Calculations on Co₄Pt₃Ni in C222 with LDA (remark: another spin order may be lower) yield a total spin moment of 8.55 μB/formula unit.

Calculations on InAs (indium arsenide) in P6₃/mmc with PBE yield a total spin moment of 0.00 μB/formula unit.

Calculations on Ni₉EuSi₂ in I4₁/amd with r2SCAN yield a total spin moment of 5.92 μB/formula unit.

Calculations on Ca5Hg3 in I4/mcm with r2SCAN yield a total spin moment of 0.00 μB/formula unit.

With PBEsol, we obtain for Ni₄La₇SrSe₈S₈ in Cm a total spin moment of 0.00 μB/formula unit.

Calculations on UAs₂ (uranium diarsenide) in P4/nmm with revPBE (remark: in its own antiferromagnetic order) yield a total spin moment of 0.00 μB/formula unit.

With r2SCAN+rVV10, we obtain for Ca4Sb2Te in I-42d a total spin moment of 0.00 μB/formula unit.

With r2SCAN+rVV10, we obtain for MgSO₃·5H₂O in P1 a total spin moment of 0.00 μB/formula unit.

Calculations on Ta₂Sn₃Zn₂O₁₃ in P1̄ with r2SCAN yield a total spin moment of 0.00 μB/formula unit.

With r2SCAN, we obtain for Cu₇Ir₃Sr₂ in P6/mmm (remark: the magnetic order is undecided) a total spin moment of 0.00 μB/formula unit.

With rev-vdW-DF2, we obtain for V₄SeTe₇ in P3m1 (remark: another spin order may be lower) a total spin moment of 3.42 μB/formula unit.

Calculations on Co₂BeO₄ in Fd3̄m with r2SCAN yield a total spin moment of 0.00 μB/formula unit.